DFT results

| Crystal | Space group | Case | Method | Result |
|---|---|---|---|---|
| cubic boron monoarsenide | - | (111) plane strained biaxially by +1.6% | GGA-PBEsol | electron effective mass 0.30 m_e |
| Ti4C2N | #12 | - | r²SCAN | density 4.81 g/cm³; cohesive energy 6.78 eV/atom; states at Fermi level 0.35 per eV per atom |